At the r²SCAN level, tetragonal intermetallic MgCoRh<sub>2</sub> (P4/mmm) shows a states at the Fermi level per eV per atom of its element (Co 3d) of 0.75 and a states at the Fermi level per eV per atom of its element (Rh 4d) of 0.61.

At the SevenNet-0 (machine-learned potential) level, LaMnSi (P4/nmm) shows a lowest optical phonon at the zone centre (negative if imaginary) of 58.50 cm⁻¹.

According to r²SCAN, rhombohedral lanthanum cerium yttrium nitride La<sub>4</sub>Ce<sub>3</sub>YN<sub>8</sub> (R-3m) has a states at the Fermi level per eV per atom of its element (La 5d) of 0.39, a states at the Fermi level per eV per atom of its element (La 4f) of 0.042, a states at the Fermi level per eV per atom of its element (Ce 5d) of 0.23, a states at the Fermi level per eV per atom of its element (Ce 4f) of 1.85, a states at the Fermi level per eV per atom of its element (Y 4d) of 0.18 and a states at the Fermi level per eV per atom of its element (N 2p) of 0.037.

According to r²SCAN, a (001) slab of stannite SnBeCu<sub>2</sub>S<sub>4</sub> has a surface ionization energy of 4.84 eV.

According to r²SCAN, MnZr2N3 (Immm) has a plasma frequency of 3.11 eV, a rms Fermi velocity of 3.86 ×10⁵ m/s, a resistivity times mean free path of 21.3 ×10⁻¹⁶ Ω m², a lowest plasma frequency of 1.53 eV, a highest plasma frequency of 4.55 eV and a resistivity times mean free path along best axis of 10.4 ×10⁻¹⁶ Ω m².

According to r2SCAN+SOC, holes in tetragonal ordered ZnTe<sub>0.5</sub>S<sub>0.5</sub> (P-4m2) has a highest power factor over relaxation time (300 K) of 11 ×10¹⁰ W/(m K² s), a highest power factor over relaxation time (600 K) of 45 ×10¹⁰ W/(m K² s) and a highest power factor over relaxation time (900 K) of 80 ×10¹⁰ W/(m K² s).

At the r²SCAN level, hexagonal intermetallic SrAg<sub>3</sub>Cd<sub>2</sub> (P6/mmm) shows an absorption of a small sphere in water (400 to 700 nm) of 30 μm²/μm³ and an absorption of a small sphere in water (700 to 1350 nm) of 2.7 μm²/μm³.

At the Boltzmann equation in PET-MAD, on a structure that the potential relaxed and DFT didn't level, triclinic lead bismuth oxide PbBi<sub>6</sub>O<sub>12</sub> (P1) (temperature: 300) shows a mean width of the phonons, as a share of their frequency, at 300 K by the Boltzmann equation in a learned potential of 10.68 %.